Simulation summary

HfZrZn2 (P4/mmm)
functional: r2SCAN
unit cell volume: 71.94 Å³
number of formula units Z: 1

Sb4S3Se3 (Pmc21)
functional: MACE-MPA-0+D3(BJ) (machine-learned potential)
unit cell volume: 509.7 Å³
number of formula units Z: 2

KGdCo2O6 (P4/mmm)
functional: MACE-MPA-0 (machine-learned potential)
unit cell volume: 111.0 Å³
number of formula units Z: 1

TiNiCu2 (F-43m)
functional: MACE-MPA-0 (machine-learned potential)
unit cell volume (16 atoms): 202.2 Å³
volume per atom: 12.64 Å³

MoHg2O4 (P2/c)
functional: HSE06
unit cell volume: 303.1 Å³
number of formula units Z: 2
volume per atom: 21.65 Å³

wurtzite AlSb (P63mc)
functional: PET-OMat-S (machine-learned potential)
unit cell volume: 120.9 Å³
number of atoms in the cell: 4
volume per atom: 30.23 Å³

Zr3Ta3CN2 (P3m1)
functional: HSE12+SOC
unit cell volume: 132.4 Å³
number of atoms in the cell: 9

wurtzite BP
functional: GFN1-xTB (tight binding)
unit cell volume: 47.93 Å³
number of formula units Z: 2
volume per atom: 11.98 Å³

HgBr2 (Cmc21)
functional: rev-vdW-DF2
unit cell volume: 387.5 Å³
number of atoms in the cell: 12

Mg3SSeTe (Imm2)
functional: PBEsol
unit cell volume: 324.3 Å³
number of formula units Z: 2
volume per atom: 27.02 Å³

Cu2GeSTe2 (Imm2)
functional: r2SCAN
unit cell volume (12 atoms): 285.2 Å³

IrTiTa2O8 (Imm2)
functional: PBE
unit cell volume (24 atoms): 277.3 Å³

Sn4C2AsSe (P-6m2)
functional: LDA
unit cell volume: 148.8 Å³
number of formula units Z: 1

Ga3CuNi2 (P-3m1)
functional: r2SCAN
unit cell volume: 73.62 Å³
number of atoms in the cell: 6

CaGa2O4 (Fd-3m)
functional: LDA
unit cell volume (Z = 8): 640.2 Å³
volume per atom: 11.43 Å³

NiPd2Pt2Fe4 (C2/m)
functional: EAM (force field)
remark: doubtful: it relaxed to a cell whose proportions differ from the given one's by over 8%
unit cell volume: 227.9 Å³
number of atoms in the cell: 18

Sn2IrMg2 (C2/m)
functional: r2SCAN
unit cell volume (20 atoms): 431.6 Å³

CaMgPtGa (Amm2)
functional: r2SCAN
unit cell volume: 331.5 Å³
number of formula units Z: 4
volume per atom: 20.72 Å³

WTaNaN4 (P-1)
functional: r2SCAN
unit cell volume: 182.6 Å³
number of formula units Z: 2

LiNaBa2Te2F2 (P-4m2)
functional: r2SCAN
unit cell volume: 210.4 Å³
number of formula units Z: 1

NbWSi2C4 (P3m1)
functional: PET-OMAD-S (machine-learned potential)
unit cell volume (8 atoms): 94.41 Å³
volume per atom: 11.80 Å³

CdZnMg2O4 (P-4m2)
functional: RPBE
unit cell volume: 109.8 Å³
number of formula units Z: 1

HgLa3N (Pm-3m)
functional: PBE
unit cell volume: 133.6 Å³
number of formula units Z: 1

AgPO3 (Fd-3m)
functional: r2SCAN
unit cell volume (Z = 16): 773.7 Å³

Mn3Ge (R-3m)
functional: r2SCAN
unit cell volume (hexagonal axes): 162.2 Å³
number of atoms in the cell: 12
volume per atom: 13.52 Å³

In3GaPAs3 (Pm)
functional: PET-OMat-S (machine-learned potential)
unit cell volume: 436.9 Å³
number of formula units Z: 2
volume per atom: 27.31 Å³

Mo8In15BiO48 (Cmm2)
functional: HSE06
unit cell volume: 1778 Å³
number of formula units Z: 2

Zn3Pd2NiSc6 (Cmmm)
functional: MACE-MPA-0 (machine-learned potential)
unit cell volume (Z = 2): 432.8 Å³
volume per atom: 18.03 Å³

β-BeI2
functional: HSEsol
unit cell volume: 3292 Å³
number of formula units Z: 32

LaPd3Ga (Imma)
functional: r2SCAN
unit cell volume: 401.0 Å³
number of formula units Z: 4
volume per atom: 20.05 Å³

Nb4Cu3 (P6/mmm)
functional: PET-MAD-S 1.6 (machine-learned potential)
unit cell volume (7 atoms): 107.1 Å³
volume per atom: 15.30 Å³

Tc2ReTa3 (P4/mmm)
functional: r2SCAN
unit cell volume (Z = 1): 96.18 Å³